DFT results

DFT (r2SCAN) run on rhombohedral BaGaInPd [R3m] finished: E above hull = 100 meV per atom, energy of cohesion = 3.45 eV per atom, N(E_F) = 0.76 per eV per atom, band value of the electronic specific heat coefficient = 7.16 mJ/(mol K²), density = 6.58 g/cm³